Calculated properties

When the 119Sn Mössbauer spectrum of tetragonal Sr3Sn2N2 in I4/mmm is calculated with r²SCAN, the Sn Mössbauer isomer shift with respect to CaSnO3 or SnO2 is 2.02 mm/s, the quadrupole splitting (QS) at the Sn site is 1.53 mm/s, the Sn-site V_zz is -18.5 ×10²¹ V/m² and the tin electric field gradient (EFG) asymmetry parameter is 0.00.
When the 119Sn Mössbauer spectrum of monoclinic Na5SnAs3 in P21/c is calculated with r²SCAN, the Sn Mössbauer isomer shift with respect to CaSnO3 or SnO2 is 1.69 mm/s, the quadrupole splitting (QS) at the Sn site is 0.57 mm/s, the Sn-site V_zz is -6.43 ×10²¹ V/m² and the tin electric field gradient (EFG) asymmetry parameter is 0.62.
When the 119Sn Mössbauer spectrum of monoclinic Ca3Zn4Sn2 in C2/m is calculated with r²SCAN, the Sn Mössbauer isomer shift with respect to CaSnO3 or SnO2 is 1.82 mm/s, the quadrupole splitting (QS) at the Sn site is -0.34 mm/s, the Sn-site V_zz is 4.04 ×10²¹ V/m² and the tin electric field gradient (EFG) asymmetry parameter is 0.25.
We ran r²SCAN on the 119Sn Mössbauer spectrum of CoSn4 in I41/acd and found that its Sn Mössbauer isomer shift with respect to CaSnO3 or SnO2 is 2.23 mm/s, its quadrupole splitting (QS) at the Sn site is -1.19 mm/s, its Sn-site V_zz is 13.5 ×10²¹ V/m² and its tin electric field gradient (EFG) asymmetry parameter is 0.65.
We ran r²SCAN on the 119Sn Mössbauer spectrum of hexagonal Sr6Sn2Si in P-62m and found that its Sn Mössbauer isomer shift with respect to CaSnO3 or SnO2 is 1.84 mm/s, its quadrupole splitting (QS) at the Sn site is -0.31 mm/s, its Sn-site V_zz is 3.79 ×10²¹ V/m² and its tin electric field gradient (EFG) asymmetry parameter is 0.00.
We ran r²SCAN on the 119Sn Mössbauer spectrum of monoclinic Zn3Ga2Sn in C2/m and found that its Sn Mössbauer isomer shift with respect to CaSnO3 or SnO2 is 2.59 mm/s, its quadrupole splitting (QS) at the Sn site is 0.33 mm/s, its Sn-site V_zz is -3.88 ×10²¹ V/m² and its tin electric field gradient (EFG) asymmetry parameter is 0.32.
When the 119Sn Mössbauer spectrum of monoclinic Cu6Zn2Sn in C2/m is calculated with r²SCAN, the Sn Mössbauer isomer shift with respect to CaSnO3 or SnO2 is 1.70 mm/s, the quadrupole splitting (QS) at the Sn site is 0.62 mm/s, the Sn-site V_zz is -7.35 ×10²¹ V/m² and the tin electric field gradient (EFG) asymmetry parameter is 0.29.
When the 119Sn Mössbauer spectrum of tetragonal BaPt2GaSn in P4/nmm is calculated with r²SCAN, the Sn Mössbauer isomer shift with respect to CaSnO3 or SnO2 is 1.80 mm/s, the quadrupole splitting (QS) at the Sn site is -0.01 mm/s, the Sn-site V_zz is 0.168 ×10²¹ V/m² and the tin electric field gradient (EFG) asymmetry parameter is 0.00.
When the 119Sn Mössbauer spectrum of orthorhombic Y2Pt2Sn in Cmmm is calculated with r²SCAN, the Sn Mössbauer isomer shift with respect to CaSnO3 or SnO2 is 1.80 mm/s, the quadrupole splitting (QS) at the Sn site is -1.28 mm/s, the Sn-site V_zz is 14.3 ×10²¹ V/m² and the tin electric field gradient (EFG) asymmetry parameter is 0.69.
When the 119Sn Mössbauer spectrum of monoclinic Rh2Pt8Sn in C2/m is calculated with r²SCAN, the Sn Mössbauer isomer shift with respect to CaSnO3 or SnO2 is 1.10 mm/s, the quadrupole splitting (QS) at the Sn site is -0.12 mm/s, the Sn-site V_zz is 1.35 ×10²¹ V/m² and the tin electric field gradient (EFG) asymmetry parameter is 0.72.
When the 119Sn Mössbauer spectrum of tetragonal InGa2Sn2 in P4/mbm is calculated with r²SCAN, the Sn Mössbauer isomer shift with respect to CaSnO3 or SnO2 is 2.54 mm/s, the quadrupole splitting (QS) at the Sn site is -0.56 mm/s, the Sn-site V_zz is 6.58 ×10²¹ V/m² and the tin electric field gradient (EFG) asymmetry parameter is 0.33.
When the 119Sn Mössbauer spectrum of rhombohedral Sc4RuIr2Sn in R-3m is calculated with r²SCAN, the Sn Mössbauer isomer shift with respect to CaSnO3 or SnO2 is 1.88 mm/s, the quadrupole splitting (QS) at the Sn site is 0.00 mm/s, the Sn-site V_zz is -0.058 ×10²¹ V/m² and the tin electric field gradient (EFG) asymmetry parameter is 0.00.
We ran r²SCAN on the 119Sn Mössbauer spectrum of hexagonal BaMgSn in P63/mmc and found that its Sn Mössbauer isomer shift with respect to CaSnO3 or SnO2 is 1.82 mm/s, its quadrupole splitting (QS) at the Sn site is -0.02 mm/s, its Sn-site V_zz is 0.22 ×10²¹ V/m² and its tin electric field gradient (EFG) asymmetry parameter is 0.00.
When the 119Sn Mössbauer spectrum of monoclinic AuSnSbTe3 in P21/m is calculated with r²SCAN+rVV10, the Sn Mössbauer isomer shift with respect to CaSnO3 or SnO2 is 3.52 mm/s, the quadrupole splitting (QS) at the Sn site is -0.51 mm/s, the Sn-site V_zz is 5.74 ×10²¹ V/m² and the tin electric field gradient (EFG) asymmetry parameter is 0.68.
We ran r²SCAN on the 119Sn Mössbauer spectrum of cubic TaCoRuSn in F-43m and found that its Sn Mössbauer isomer shift with respect to CaSnO3 or SnO2 is 1.09 mm/s and its quadrupole splitting (QS) at the Sn site is 0.00 mm/s.